{"formula": "NaSi4As5", "sg": "P21/m", "xc": "r2SCAN+rVV10", "net magnetic moment [μB/formula unit]": 0.00}
{"formula": "CsVTeO6", "sg": "Ima2", "xc": "HSE", "net magnetic moment [μB/formula unit]": 0.00}